Calculated properties

| Crystal | Space group | Method | Result |
|---|---|---|---|
| PdCuGa2 | Fm-3m | GGA-PBEsol | unit cell volume (Z = 4) 221.2 Å³ |
| SrCa2MoO6 | P-1 | r2SCANh | unit cell volume 288.2 Å³; number of atoms in the cell 20 |
| TiO2 | Pmmn | r2SCAN+U+rVV10 | unit cell volume (Z = 2) 65.76 Å³; volume per atom 10.96 Å³ |
| cubic Na3SbSe4 | I-43m | r2SCAN+rVV10 | unit cell volume 409.3 Å³; number of formula units Z 2 |
| SiTeO5 | C2/c | r2SCAN+rVV10 | unit cell volume 343.8 Å³; number of atoms in the cell 28 |
| WSTe | P-6m2 | rev-vdW-DF2 | unit cell volume (Z = 2) 128.3 Å³ |
| NaGdGe38Se32S8 | P1 | r2SCAN meta-GGA | unit cell volume (80 atoms) 1989 Å³; volume per atom 24.86 Å³ |
| CuAg4In3 | P-6m2 | r2SCAN meta-GGA | unit cell volume (8 atoms) 157.1 Å³; volume per atom 19.64 Å³ |
| Al3N2As | P3m1 | r2SCAN meta-GGA | unit cell volume 82.05 Å³; number of atoms in the cell 6 |
| ZnGa2Al | P4/mmm | r2SCAN meta-GGA | unit cell volume (4 atoms) 64.96 Å³ |
| Sc4AlInN6 | Cmmm | PET-OMat-S+D3(BJ) (machine-learned potential) | unit cell volume (24 atoms) 265.7 Å³; volume per atom 11.07 Å³ |
| Hg2GeBi4 | R-3m | r2SCAN+rVV10 | unit cell volume (hexagonal axes, 84 atoms) 2624 Å³ |
| CaHfSb2 | Cm | PET-MAD-S 1.6 (machine-learned potential) | unit cell volume (8 atoms) 225.8 Å³; volume per atom 28.23 Å³ |
| NpN | P63mc | GGA-PBEsol | unit cell volume (4 atoms) 70.18 Å³; volume per atom 17.55 Å³ |
| Al3Co | Pm-3m | GGA-PBE | unit cell volume 54.61 Å³; number of atoms in the cell 4; volume per atom 13.65 Å³ |
| Y3PbC | Pm-3m | PET-MAD-S 1.6 (machine-learned potential) | unit cell volume (5 atoms) 118.5 Å³; volume per atom 23.71 Å³ |
| C20H32CoN6O12 | P-1 | r2SCAN+rVV10 | unit cell volume 631.9 Å³; number of formula units Z 1; volume per atom 8.900 Å³ |
| Zr2NiAs | P21/m | r2SCAN meta-GGA | unit cell volume (8 atoms) 141.1 Å³ |
| Sc4SbTe3 | I4/mmm | r2SCAN+rVV10 | unit cell volume 402.6 Å³; number of formula units Z 2; volume per atom 25.16 Å³ |
| Ta2Co2Al | P4/mbm | GGA-PBEsol | unit cell volume (10 atoms) 140.4 Å³ |
| InBSb2 | P3m1 | GGA-PBEsol | unit cell volume 101.3 Å³; number of atoms in the cell 4 |
| TiAuSi2 | P4/mmm | vdW-DF3-opt1 | unit cell volume 60.02 Å³; number of atoms in the cell 4 |
| BaLu2Se3 | P-3m1 | OFR2 | unit cell volume (Z = 1) 150.1 Å³ |
| Be3Cd2STe4 | Cm | MACE-MPA-0 (machine-learned potential) | unit cell volume 513.8 Å³; number of atoms in the cell 20; volume per atom 25.69 Å³ |
| chalcopyrite ZnSnAs2 | - | r2SCAN meta-GGA | unit cell volume 404.5 Å³; number of formula units Z 4 |
| Pr2Co2Al | Immm | r2SCAN meta-GGA | unit cell volume (Z = 2) 209.9 Å³ |
| KBi5V4O18 | Cm | PBE+U | unit cell volume 820.4 Å³; number of formula units Z 2 |
| ordered In0.75Ga0.25As | Amm2 | WC | unit cell volume 453.4 Å³; number of atoms in the cell 16 |
| Sr2CdSi | Amm2 | HSE06 hybrid DFT | unit cell volume (8 atoms) 257.9 Å³ |
| LaSeO3F | P-1 | SevenNet-l3i5+D3(BJ) (machine-learned potential) | unit cell volume (Z = 2) 230.7 Å³; volume per atom 19.22 Å³ |
| ordered ZrIn0.5Al0.5 | I-4m2 | mBEEF | unit cell volume 166.7 Å³; number of atoms in the cell 8 |
| ordered GaTe0.25Se0.5S0.25 | P3m1 | PBE+D3(BJ) | unit cell volume 200.6 Å³; number of atoms in the cell 8 |